| Formula | Space group | Functional | Result |
|---|---|---|---|
| BaCu₂Ga | No. 166 | DFT (PBE) | unit-cell volume (hexagonal axes) 276.7 Å³; number of formula units Z 3; volume per atom 23.06 Å³ |
| Mn₆AlB₂ | No. 140 | DFT (r2SCAN) | cell volume V (36 atoms) 396.4 Å³ |
| Hf2Zr4Ni3Pt3Ge6 | P-4m2 | DFT (PBEsol) | volume of the conventional unit cell 320.3 Å³; number of formula units Z 1 |
| BaTaO₃ | No. 221 | DFT (r2SCAN) | volume of the conventional unit cell 68.70 Å³; number of formula units Z 1 |
| Cd₂ZnTe₂Se | No. 156 | r²SCAN+rVV10 | unit cell volume 181.5 Å³; number of formula units Z 1 |
| HfGeTe₄ | No. 36 | rev-vdW-DF2 | cell volume (Z = 4) 705.4 Å³ |
| RuPt | No. 129 | DFT (r2SCAN) | conventional cell volume 57.54 Å³; number of formula units Z 2; volume per atom 14.39 Å³ |
| Ti₃Zn₂Al | No. 123 | DFT (r2SCAN) | unit cell volume 92.71 Å³; number of atoms in the cell 6; volume per atom 15.45 Å³ |
| Au₂SiSe₃ | No. 44 | DFT (r2SCAN) | volume of the conventional unit cell 293.2 Å³; number of formula units Z 2; volume per atom 24.43 Å³ |
| MnCoP₂ | No. 26 | DFT (r2SCAN) | unit cell volume 93.44 Å³; number of formula units Z 2 |
| Cs₂SnBr₄I₂ | No. 139 | DFT (LDA) | volume of the conventional unit cell (Z = 2) 636.4 Å³; volume per atom 35.36 Å³ |
| magnesium | No. 166 | DFT (LDA) | unit cell volume (hexagonal axes, 9 atoms) 194.3 Å³ |
| Li₃Ru₂ZnP₃ | No. 129 | DFT (r2SCAN) | unit cell volume (18 atoms) 279.9 Å³ |
| V2Ir3Si | P4/mmm | LAK | unit cell volume (6 atoms) 82.23 Å³ |
| Ca2H3Br | R-3m | r²SCAN+rVV10 | volume of the conventional unit cell (hexagonal axes) 279.7 Å³; number of atoms in the cell 18 |
| CB4Cl6O | R3m | r²SCAN+rVV10 | cell volume V (hexagonal axes, 36 atoms) 743.8 Å³ |